Computed values

Formula, Symmetry, Method, Result
SrCaFe2O6, P4/mmm, DFT-PBE, unit cell volume 111.3 Å³; number of formula units Z 1; volume per atom 11.13 Å³
La2S3 (lanthanum(III) sulfide), "R-3, rhombohedral", DFT-PBEsol, cell volume V (hexagonal axes) 914.7 Å³; number of atoms in the cell 30